| formula | space group | case | functional | r2SCAN E_ads(H2O, molecular) [eV] |
|---|---|---|---|---|
| Ta3Ge | P42/n | (110) surface | DFT (r2SCAN) | -0.98 |